CaHe2HfF6 (Fm-3m) was studied in GGA-PBEsol, where its unit cell volume equals 614.9 Å³ and its number of atoms in the cell equals 40. rhombohedral YbTlO₂ (R3̄m) was studied in HSE, where its volume of the conventional unit cell (hexagonal axes, 12 atoms) equals 193.1 Å³. Within MACE-MPA-0 (machine-learned potential), tetragonal MoTaC₂ (P4/mmm) is found to have a volume of the unit cell of 43.48 Å³ and a number of formula units Z of 1. Within r²SCAN, rhombohedral BeZr₂BN (R3m) is found to have a unit cell volume (hexagonal axes) of 175.8 Å³, a number of formula units Z of 3 and a volume per atom of 11.72 Å³. Within r2SCAN+rVV10, tetragonal NiNaSe (P4/nmm) is found to have a conventional cell volume (Z = 2) of 104.6 Å³. Within r2SCAN+rVV10, monoclinic SnLa₂Na₂Se₅ (C2/m) is found to have a unit cell volume of 1114 Å³ and a number of atoms in the cell of 40. Within r²SCAN, cubic YB₆ (Pm3̄m) is found to have a unit cell volume (7 atoms) of 68.39 Å³. tetragonal Al₃PdRe₄ (P4/mmm) was studied in GGA-PBE, where its cell volume (Z = 1) equals 115.2 Å³.